LiMg₄Cd₂Ga (I4/mcm), (112) surface | r2SCAN meta-GGA | E_vac − EF: 3.5 eV
Tl₃BSe₃ (P2₁/m), Tl_Se, Wyckoff position 2e (0.31, 0.25, 0.55), at the chemical potential limit most favorable to the defect | r2SCAN+rVV10 with HSE06 band edges (remark: further charges may be stable) | formation energy E_f of the defect with charge +3 for a Fermi level at the top of the valence band: 0.95 eV | formation energy E_f of the defect with charge +2 for a Fermi level at the top of the valence band: 1.48 eV | formation energy E_f of the defect with charge +1 for a Fermi level at the top of the valence band: 1.87 eV | formation energy E_f of the defect with charge 0 for a Fermi level at the top of the valence band: 3.01 eV
olivine-type Ca₂SiS₄, Siᵢ, in the growth environment that most promotes this defect | r2SCAN with HSE06 band edges | formation energy E_f of the defect with charge -2 for a Fermi level at the top of the valence band: 9.66 eV
ordered Ba₀.₈₇₅Sr₀.₁₂₅TiO₃ (I4mm) | r2SCAN meta-GGA | volumetric elastic modulus: 117 GPa